{"formula": "LiYGe2Se4", "sg": "Cm", "xc": "r2SCAN", "formation energy [eV per atom]": -1.05}
{"formula": "ilmenite-type ZnGeO3", "sg": "R-3, no. 148", "case": "Ge self-interstitial", "xc": "r²SCAN with HSE06 band edges", "remark": "further charges may be stable", "trap level E_t − E_v (+2/+4) [eV]": 3.08, "trap depth E_c − E_t (+2/+4) [eV]": 1.34, "trap level E_t − E_v (0/+2) [eV]": 4.31, "trap depth E_c − E_t (0/+2) [eV]": 0.11}
{"formula": "VRhSb", "sg": "F-43m", "xc": "r2SCAN", "R(450 nm) [%]": 44, "R(550 nm) [%]": 49, "R(633 nm) [%]": 42, "R(650 nm) [%]": 41}
{"formula": "fibrous red P", "sg": "P-1, no. 2", "xc": "r²SCAN+rVV10", "phonon cutoff frequency [cm-1]": 476, "phonon band center [cm-1]": 295, "T_D derived from the average phonon frequency [K]": 566, "widest gap in the phonon density of states [cm-1]": 35, "zero-point energy [meV per atom]": 54.9, "c_V(298 K) [J/g·K]": 0.666, "observed": "P (red): Debye temperature 325 K (0 K)"}
{"formula": "Bi3Y8AsTe4", "sg": "R-3m, no. 166", "xc": "r²SCAN+rVV10", "avg. Bader vol. (Y) [Å³]": 17.1, "avg. Bader vol. (Bi) [Å³]": 42.7, "avg. Bader vol. (As) [Å³]": 36.1, "avg. Bader vol. (Te) [Å³]": 41.6}
{"formula": "hexagonal RuHfP", "case": "spin-paired calculation", "xc": "r2SCAN", "formation energy [eV per atom]": -1.14}
{"formula": "Ir6WV", "sg": "P4/mmm, no. 123", "xc": "r2SCAN", "σ_abs/V for a small spherical nanoparticle in water at λ = 400–700 nm [μm²/μm³]": 6.7, "σ_abs/V for a small spherical nanoparticle in water at λ = 700–1350 nm [μm²/μm³]": 2.6}
{"formula": "Pd4AuCu", "case": "(110) film, about 12 Å thick, with Ag for the outermost Au", "xc": "PBEsol", "work function [eV]": 5.09}
{"formula": "SrTeSe2", "sg": "Cmc21, no. 36", "xc": "r²SCAN+rVV10", "energy above the hull (EAH) [meV per atom]": 63, "cohesive energy (E_coh) [eV per atom]": 3.62, "calculated density [g/cm³]": 4.95, "DFT+SOC formation energy [eV per atom]": -1.152}
{"formula": "Ga4HgSb4Te", "sg": "R3m, no. 160", "case": "T = 300 K", "xc": "r²SCAN+rVV10", "phonon frequency below which 50% of the heat is carried for a grain size of 100 nm [cm-1]": 58, "phonon frequency below which 90% of the heat is carried for a grain size of 100 nm [cm-1]": 94}
{"formula": "RbBiSiS4", "sg": "P21/c", "case": "electrons", "xc": "r²SCAN+SOC", "(S²σ/τ)_max at T = 300 K [×10¹⁰ W/(m K² s)]": 4.7, "(S²σ/τ)_max at T = 600 K [×10¹⁰ W/(m K² s)]": 9.0, "(S²σ/τ)_max at T = 900 K [×10¹⁰ W/(m K² s)]": 11}
{"formula": "Ge7Si9 (100)", "sg": "Pm, no. 6", "case": "terminated by Ge3Si over GeSi3, from the bulk band edges", "xc": "HSE06", "valence band maximum below the vacuum level [eV]": 5.05}
{"formula": "Pt2ZrSc3", "sg": "Pmc21, no. 26", "xc": "r2SCAN", "remark": "metallic, and in good metals electrons carry most of the heat", "Pugh's ratio B/G": 3.18, "longitudinal elastic wave velocity (v_l) [km/s]": 4.23, "transverse speed of sound [km/s]": 1.99, "mean acoustic wave velocity [km/s]": 2.24, "characteristic Debye temperature Θ [K]": 244, "lower limit of lattice thermal conductivity [W/m-K]": 0.61}
{"formula": "ScYK2S4", "sg": "P2/m, no. 10", "xc": "r2SCAN", "formation energy [eV per atom]": -2.10}
{"formula": "PtSe2(0001)/ScAl3(111) junction", "xc": "r²SCAN+rVV10", "interfacial work of separation [J m-2]": 0.968, "d_min (film–substrate) [angstrom]": 2.56, "contact potential difference V_CPD [eV]": 0.589}
{"formula": "AlAu2Cu6", "sg": "C2/m, no. 12", "xc": "r2SCAN", "3d orbital population per Cu atom (occupied states)": 9.8, "Cu 3d-band center vs. E_F (occupied states) [eV]": -2.98, "5d orbital population per Au atom (occupied states)": 9.7, "Au 5d-band center vs. E_F (occupied states) [eV]": -5.29, "3p orbital population per Al atom (occupied states)": 2.6, "Al 3p-band center vs. E_F (occupied states) [eV]": -4.62}
{"formula": "η-TiNi3", "sg": "P63/mmc", "xc": "r2SCAN", "elastic modulus c11 [GPa]": 370, "elastic modulus c12 [GPa]": 148, "elastic modulus c13 [GPa]": 123, "elastic modulus c33 [GPa]": 401, "elastic modulus c44 [GPa]": 92.3}
{"formula": "CaAlO(BO3)", "sg": "Ccc2", "case": "at 300 K", "xc": "r2SCAN", "median free path of the heat carriers [nm]": 25, "median v_g of heat-carrying phonons [km/s]": 3.4, "median relaxation time of heat-carrying phonons [ps]": 6.7}
{"formula": "Sc3SbO7", "sg": "C2221", "xc": "r2SCAN", "calculated density [g/cm³]": 4.84, "energy above the convex hull of competing phases [meV per atom]": 58, "cohesive energy (E_coh) [eV per atom]": 6.23}
{"formula": "Ir2Ta2Sr", "sg": "I4/mmm, no. 139", "case": "Mössbauer hyperfine parameters of 193Ir", "xc": "r2SCAN", "iridium isomer shift referenced to metallic iridium [mm/s]": 2.77}
{"formula": "SnAu2F8", "sg": "P-1, no. 2", "xc": "r²SCAN+rVV10", "elastic modulus c24 [GPa]": 1.8, "elastic modulus c25 [GPa]": 3.4, "elastic modulus c26 [GPa]": 0.4, "elastic modulus c34 [GPa]": 3.2, "elastic modulus c35 [GPa]": -1.5, "elastic modulus c36 [GPa]": -4.4}
{"formula": "CoGa(BO3)2", "sg": "R-3", "xc": "r²SCAN+U", "incompressibility [GPa]": 227}
{"formula": "TaNbV2O6", "sg": "R3", "xc": "r²SCAN+U and HSE06", "position of the strongest infrared absorption band [cm-1]": 461, "infrared intensity I_IR of the strongest IR-active phonon [km/mol]": 2189, "infrared intensity sum [km/mol]": 9780, "highest polar longitudinal optical phonon frequency [cm-1]": 677}
{"formula": "InCuPtHf", "sg": "F-43m, no. 216", "xc": "r2SCAN", "average DOS within approximately ±0.2 eV of the Fermi level [states/eV per atom]": 0.336, "mean Fermi velocity ⟨v_F⟩ [10⁵ m/s]": 4.972, "Hill-averaged shear modulus G_H [GPa]": 41.42, "Young's modulus (Voigt–Reuss–Hill average) [GPa]": 114.7, "single-crystal elastic constant C11 [GPa]": 184.7, "single-crystal elastic constant C12 [GPa]": 155.3}
{"formula": "CaTiO3(100)/SrNb2O6(010) junction, fit 2", "xc": "r²SCAN+rVV10", "interfacial work of separation [J m-2]": 1.86, "d_min (film–substrate) [angstrom]": 1.87, "interface dipole Δ [eV]": 0.244}
{"formula": "67In2O3–33Ga2O3 glass (mol%)", "xc": "r²SCAN with HSE06's shift", "remark": "a learned potential made the glass", "n at 633 nm": 2.074}
{"formula": "MgZnS2O8", "sg": "P21/c, no. 14", "xc": "HSE06", "calculated electronic band gap [eV]": 6.88}
{"formula": "CoMnLaSi2 (103)", "sg": "I-4m2, no. 119", "case": "terminated by half a layer of Mn over Si and, on the other side, terminated by half a layer of Mn over Co", "xc": "r2SCAN", "surface energy γ̄ (mean of top and bottom surfaces) [J m-2]": 1.44, "average isotropic surface stress (positive = tensile) [N/m]": 1.2}
{"formula": "Bi6PdIr", "sg": "R-3, no. 148", "xc": "r²SCAN+rVV10", "electric field gradient V_zz at Pd [×10²¹ V/m²]": 1.87, "asymmetry parameter η of the Pd EFG tensor": 0.00, "magnitude of the Pd quadrupole coupling constant [MHz]": 29.8, "highest nuclear quadrupole resonance frequency of palladium [MHz]": 8.95, "electric field gradient V_zz at Bi [×10²¹ V/m²]": -36.6, "asymmetry parameter η of the Bi EFG tensor": 0.59}
{"formula": "Sc4CuN3", "sg": "P63/mmc, no. 194", "xc": "r2SCAN", "elastic modulus c11 [GPa]": 311, "elastic modulus c12 [GPa]": 88.7, "elastic modulus c13 [GPa]": 70.9, "elastic modulus c33 [GPa]": 256, "elastic modulus c44 [GPa]": 70.3}
{"formula": "VGaO3", "sg": "Cmcm, no. 63", "case": "T = 300 K", "xc": "r²SCAN+U", "lattice thermal conductivity along the a axis [W/m-K]": 30, "κ_ph ∥ b [W/m-K]": 12, "κ_L along c [W/m-K]": 18}
{"formula": "K2AsOF5", "sg": "I4mm, no. 107", "xc": "HSE06", "calculated E_g (direct) [eV]": 5.58, "calculated band gap in the presence of spin-orbit coupling [eV]": 5.58}